Simulation summary

r²SCAN run on YMn3Al9 (C2/m) finished: atomic volume = 16 Å³ per atom
r²SCAN run on YFeRuB2 (I-4m2) finished: B 2p orbital occupancy per atom = 2.5, occupied B 2p band centre relative to EF = -3.28 eV
HSE06+D3 run on MoN16S15F48 (Cm) finished: calculated Eg (with SOC) = 5.55 eV, density = 2.25 g/cc, energy relative to the most stable decomposition products = 473 meV per atom
r2SCAN with HSE06 band edges run on orthorhombic barium disilicide, Ga substitutional on Si, Wyckoff position 4c at (0.41, 0.25, 0.59), growth conditions giving the defect its lowest formation energy finished: E_form at the VBM (q = -1) = 1.40 eV
r2SCAN+U run on Cs2Pu2Cl7 (Cmmm) finished: zz component of the Cs electric-field-gradient tensor in its principal axis system = 10.0 ×10²¹ V/m², ηQ(Cs) = 0.32, Cs quadrupolar coupling constant CQ (absolute value) = 0.830 MHz, highest nuclear quadrupole resonance frequency of cesium = 0.176 MHz
r²SCAN run on Au4Ga4Sn3 (Immm) finished: imaginary dielectric function ε2 (interband only) at 3 eV = 9.4, imaginary dielectric function ε2 (interband only) at 5 eV = 4.0
r2SCAN+rVV10 run on amorphous Ta53Si21Al13Ti13 oxide (remark: a learned potential made the glass) finished: κ_min (Cahill-Pohl, 300 K) = 0.86 W/(m·K), high-T Cahill-Watson-Pohl minimum thermal conductivity = 0.94 W/(m·K), longitudinal elastic wave speed = 4.50 km/s, transverse sound velocity vt = 2.53 km/s
GGA-PBEsol run on Na3TaSSe3 (R3m) finished: atomic volume = 44 Å³ per atom
perturbation theory (r2SCAN) run on full-Heusler Fe2TiGe, temperature: 300, bands: hse06, carriers: electrons, doping: 19 finished: electronic relative permittivity εel provided to AMSET = 28.4
HSE run on monoclinic gallium oxide, complex formed by a C substitutional on O and a Mg substitutional on Ga (remark: C_O–Mg_Ga(+5) has rearranged away from the named sites; C_O–Mg_Ga(+5) may not be converged; the host may rearrange around C_O–Mg_Ga(+5)) finished: E_bind (EF = Ev + Eg/2, positive if bound) = 1.08 eV
HSE run on NiAg8 (I4/mmm) finished: ΔHf = 0.1 eV atom⁻¹
r²SCAN run on K2In2B2P4O16(OH)2 (P-1) finished: H 1s orbital occupancy per atom = 0.3, VBM-referenced center of mass of the occupied H 1s partial DOS = -6.49 eV, B 2p orbital occupancy per atom = 1.1, VBM-referenced center of mass of the occupied B 2p partial DOS = -6.40 eV, P 3p orbital occupancy per atom = 1.1, VBM-referenced center of mass of the occupied P 3p partial DOS = -4.99 eV